Simulation summary

crystal & symmetry & case & functional & formation energy of a pair of neighbouring anti-site defects [eV] \\
\hline
SrGaAlSe4 & P4/nbm & Al and Ga on each other's sites, charge: 0 & r²SCAN+rVV10 & -0.04 \\
orthorhombic CaZn₂Si₂O₇·H₂O & No. 41 & (Ca_Zn + Zn_Ca) defect complex, charge: 0 & r2SCAN & 2.09 \\
orthorhombic Al₃Pt₅ & No. 55 & (Al_Pt + Pt_Al) defect complex, charge: 0 & r2SCAN & 1.06 \\
Zr2ON2 & P1 & N and O on each other's sites, charge: 0 & r2SCAN & -0.13 \\